DFT results

r²SCAN+rVV10 gives YZn(100) (Pm-3m) grown on K2HgO2(001) (I4/mmm) a minimum atom–atom distance between film and substrate of 2.12 Å and a dipole-induced potential shift at the interface of 1.84 eV.
r²SCAN+rVV10 gives RuO2(100) (P42/mnm) grown on CaP(10-10) (P-62m) a minimum atom–atom distance between film and substrate of 1.64 Å and a dipole-induced potential shift at the interface of 2.62 eV.
r²SCAN+rVV10 gives Nb2GaC(0001) (P63/mmc) grown on GaN(10-10) (P63mc) a minimum atom–atom distance between film and substrate of 2.09 Å and a dipole-induced potential shift at the interface of 0.389 eV.
r²SCAN+rVV10 predicts that Ni(100) (Fm-3m) grown on LiF(100) (Fm-3m) has a minimum atom–atom distance between film and substrate of 2.20 Å and a dipole-induced potential shift at the interface of 1.63 eV.
r²SCAN+rVV10 gives Pd4Se(001) (P-421c) grown on MgS(100) (Fm-3m) a minimum atom–atom distance between film and substrate of 2.35 Å and a dipole-induced potential shift at the interface of 0.59 eV.
r²SCAN+rVV10 gives SrMg2Bi2(10-11) (P-3m1) grown on BiPO4(10-10) (P3121) a minimum atom–atom distance between film and substrate of 1.91 Å.
r²SCAN+rVV10 gives Ba2Nb5O9(001) (P4/mmm) grown on BiCuS2(001) (Pnma) a minimum atom–atom distance between film and substrate of 3.05 Å.
r²SCAN+rVV10 predicts that YGe(111) (Cmcm) grown on CaZn2P2(0001) (P-3m1) has a minimum atom–atom distance between film and substrate of 2.42 Å and a dipole-induced potential shift at the interface of -0.531 eV.
r²SCAN+rVV10 predicts that Sn(100) (I41/amd) grown on GeS(100) (Pnma) has a minimum atom–atom distance between film and substrate of 3.19 Å and a dipole-induced potential shift at the interface of -0.11 eV.
r²SCAN+rVV10 predicts that P21/c Co2Al9(001) on Ibam SiS2(010) has a minimum atom–atom distance between film and substrate of 2.16 Å and a dipole-induced potential shift at the interface of 0.63 eV.
r²SCAN+rVV10 gives Be(0001) (P63/mmc) grown on Ga7Te10(01-12) (R32) a minimum atom–atom distance between film and substrate of 2.35 Å and a dipole-induced potential shift at the interface of 0.419 eV.
r²SCAN+rVV10 predicts that TiSi(001) (Pnma) grown on MgO2H2(0001) (P-3m1) has a minimum atom–atom distance between film and substrate of 2.14 Å and a dipole-induced potential shift at the interface of 2.98 eV.
r²SCAN+rVV10 gives P3221 SiO2(10-10) on R-3m Sr3V2O8(0001) a minimum atom–atom distance between film and substrate of 1.67 Å and a dipole-induced potential shift at the interface of 4.90 eV.
r²SCAN+rVV10 gives LiZn(100) (Fd-3m) grown on ZnF2(100) (P42/mnm) a minimum atom–atom distance between film and substrate of 1.83 Å and a dipole-induced potential shift at the interface of -1.27 eV.
r²SCAN+rVV10 predicts that TaN(11-20) (P-62m) grown on AlSb(100) (F-43m) has a minimum atom–atom distance between film and substrate of 1.89 Å.
r²SCAN+rVV10 predicts that Ni(100) (Fm-3m) grown on BiOF(001) (P4/nmm) has a minimum atom–atom distance between film and substrate of 2.03 Å and a dipole-induced potential shift at the interface of 1.05 eV.